{"formula": "Cu-Ag-Al compound CuAg3Al9", "sg": "I4mm", "xc": "r2SCAN+rVV10, from the Fermi surface", "average plasma frequency [eV]": 7.06}
{"formula": "hafnium nickel antimonide HfNiSb", "sg": "Pnma", "xc": "r2SCAN, from the Fermi surface", "average plasma frequency [eV]": 2.99}
{"formula": "thorium cobalt phosphide ThCoP", "sg": "Pnma", "xc": "r2SCAN, from the Fermi surface", "average plasma frequency [eV]": 2.64}
{"formula": "Mn-Fe-Ir compound MnFeIr4", "sg": "P4/mmm", "xc": "r2SCAN, from the Fermi surface", "average plasma frequency [eV]": 4.67}
{"formula": "BiTa2TeSe3", "sg": "R3m", "xc": "r2SCAN+rVV10, from the Fermi surface", "average plasma frequency [eV]": 3.02}
{"formula": "NbCoP", "sg": "Pnma", "xc": "PBEsol, from the Fermi surface", "average plasma frequency [eV]": 2.59}
{"formula": "D022 hafnium trialuminide", "xc": "r2SCAN+rVV10, from the Fermi surface", "average plasma frequency [eV]": 5.05}
{"formula": "praseodymium rhodium iridium boride PrRh2IrB2", "sg": "P6/mmm", "xc": "r2SCAN+rVV10, from the Fermi surface", "average plasma frequency [eV]": 4.78}
{"formula": "lithium scandium oxide LiSc3O4", "sg": "Pm-3m", "xc": "r2SCAN, from the Fermi surface", "average plasma frequency [eV]": 5.62}
{"formula": "Ba3Sr2Ge3", "sg": "Cmcm", "xc": "r2SCAN, from the Fermi surface", "average plasma frequency [eV]": 0.69}
{"formula": "Pt3C2O2", "sg": "P-31m", "xc": "r2SCAN+rVV10, from the Fermi surface", "average plasma frequency [eV]": 5.08}
{"formula": "lutetium nickel germanide LuNi2Ge2", "sg": "I4/mmm", "xc": "r2SCAN, from the Fermi surface", "average plasma frequency [eV]": 5.06}